DFT results

| Crystal | Space group | Case | Theory | Remark | Result |
|---|---|---|---|---|---|
| Cu5 Ti1 | Cmmm | - | r²SCAN+rVV10 | - | formation energy 0.01 eV per atom |
| Nb2MoZn | P4/mmm | (110) surface, 4.6 Å film | HSE | doubtful: it includes the strain energy of another functional's geometry | surface energy 2.29 J/m² |
| As1 C1 Nb1 Ti1 | P63mc | - | r²SCAN | - | interband ε2 (0.5 eV) 63; interband ε2 (0.75 eV) 49; interband ε2 (1 eV) 40; interband ε2 (1.25 eV) 32; interband ε2 (1.5 eV) 27; interband ε2 (2 eV) 18 |
| Fe2PtCoNi5 | Cm | - | GGA-PBEsol | - | volume 11.2 Å³ per atom |
| Al2Se5 | C2/m | -1% uniaxial strain along [010] | rVV10 | - | theoretical smallest direct gap 1.450 eV |
| C6H8F5NS | P-1 | - | r²SCAN+rVV10 | - | electron effective mass 6.00 electron masses |
| Ba4Cu3Zn | Pmm2 | - | r²SCAN | - | interband ε2 (0.5 eV) 50; interband ε2 (0.75 eV) 48; interband ε2 (1 eV) 26; interband ε2 (1.25 eV) 20; interband ε2 (1.5 eV) 19; interband ε2 (2 eV) 10 |
| Au1 Cd1 Cu1 Se4 Si1(110) surface | I-4 | - | r²SCAN | - | surface energy 0.38 J/m² |
| Ba1 F8 Li2 Pa1 | I-4 | - | r²SCAN | - | volume 14.3 Å³ per atom |
| N1 Na1 Sn1 | P63mc | - | MN15 | - | theoretical band gap 3.35 eV |
| Hf2 N2 Ti1 | C2/m | - | r²SCAN | - | elastic constant (C11) 446 GPa; elastic constant (C12) 101 GPa; elastic constant (C13) 123 GPa; elastic constant (C22) 410 GPa; elastic constant (C23) 144 GPa; elastic constant (C33) 374 GPa |
| Cd1 Hg1 Te2 | Pnma | - | HSE06+D3 | - | magnetic moment 0.00 μB per atom |
| NiPdSi | P-62m | - | r²SCAN | - | phonon energy below which half of the resistivity at 77 K lies 12 meV |
| Bi2 Er1 I1 O4 | P4/mmm | electrons | r²SCAN with spin–orbit coupling | - | highest power factor over relaxation time (300 K) 2.2 ×10¹⁰ W/(m K² s); highest power factor over relaxation time (600 K) 5.9 ×10¹⁰ W/(m K² s); highest power factor over relaxation time (900 K) 9.5 ×10¹⁰ W/(m K² s) |
| Ca1 O5 Sn2 | P-1 | electrons | HSE06 with spin–orbit coupling | - | Seebeck coefficient at 900 K (doping 1e+18 per cm³) -496 μV/K; Seebeck coefficient at 900 K (doping 1e+19 per cm³) -300 μV/K; Seebeck coefficient at 900 K (doping 1e+20 per cm³) -127 μV/K |
| CaAu3Ga3 | P21/m | - | r²SCAN | - | reflectance (450 nm) 62 %; reflectance (550 nm) 68 %; reflectance (633 nm) 73 %; reflectance (650 nm) 73 % |
| Cd1 Mg1 S2 | I-42d | - | GGA-PBEsol | - | lowest optical phonon at the zone centre (negative if imaginary) 64.55 cm⁻¹; mean electronic relative permittivity 5.032; long-wavelength refractive index (mean over directions) 2.243; birefringence (extraordinary less ordinary index) 0.003 |
| In1 Ta3 W2 | Cmcm | - | r²SCAN | - | density 15.51 g/cm³; cohesive energy 7.05 eV/atom; states at Fermi level 0.623 per eV per atom |
| KInCl2F2 | P4/mmm | - | r²SCAN | - | hole mass (in the ab plane) 2.5 m_e; hole mass (along c) 0.56 m_e |
| AuZnInSe3 | Cm | P1 order with 57% unlike pairs | PET-OMAD-S (machine-learned potential) | - | energy relative to the Cm order -7.572 meV/atom |
| Ca1 Ir1 Zn1 | Imma | - | r²SCAN | - | reflectance (450 nm) 47 %; reflectance (550 nm) 56 %; reflectance (633 nm) 57 %; reflectance (650 nm) 56 % |
| bixbyite indium oxide | - | Zn_i center | r²SCAN | - | binding energy of one added Zn atom -2.70 eV; voltage for one added Zn atom -1.35 V; volume that one added Zn atom takes up 17.0 Å³; change of the cell's net moment with one Zn atom added 0.00 μB |
| enargite (Cu3AsS4) | - | Te_Cu center (site 2 of 2), 1 out of 12 | SOGGA | doubtful: it includes the strain energy of another functional's geometry | substitution energy 2.32 eV |
| CdTe (100) [F-43m]/Cu2HgSiS4 (110) [Pmn21] stack | - | - | r²SCAN+rVV10 | - | work of separation 0.35 J/m²; shortest distance across 2.67 Å; interface dipole -0.19 eV |
| Cd3ZnS3Te | P3m1 | +1% uniaxial strain along [11-20] | SevenNet-0+D3(BJ) (machine-learned potential) | - | energy relative to the unstrained cell -0.247 meV/atom; uniaxial stress, positive in tension 0.113 GPa |
| C15 TiCo2 | Fd-3m | Au substituting for Co, 1 in 16 | DFT-LDA | doubtful: it includes the strain energy of another functional's geometry | substitution energy 1.12 eV |
| Ag2 Cl7 Cs1 Rb2 | I4/mmm | - | r²SCAN+rVV10 | - | unscreened plasma energy of free electrons 2.43 eV; least unscreened plasma energy over polarisations 0.23 eV; lowest plasmon 1.81 eV; width of clear window above plasmon 3.87 eV; sunlight absorbed by an opaque piece 61 %; daylight through a 10 nm film 92 % |
| Ga1 Zn6 | R-3 | - | r²SCAN | - | formation energy 0.10 eV per atom |
| Al3 Au4 Ga1 Sr2 | P-4m2 | - | r²SCAN | - | resistivity times mean free path along worst axis 35.7 ×10⁻¹⁶ Ω m² |
| Br12 Ca5 Pb1 | C2/m | - | r²SCAN+rVV10 | - | formation energy -2.08 eV per atom |
| Sr2Cu2ZnO2S2 | I4/mmm | (001) surface, ending in half a plane of Cu over S | r²SCAN | - | tensile surface stress averaged over directions -0.9 N/m |
| In1 Ni4 Si1 | Pmc21 | - | r²SCAN | - | unscreened plasma energy of free electrons 2.86 eV; least unscreened plasma energy over polarisations 2.31 eV; lowest plasmon 17.25 eV; plasmonic quality −ε1/ε2 at 633 nm 0.30; sunlight absorbed by an opaque piece 40 %; daylight through a 10 nm film 30 % |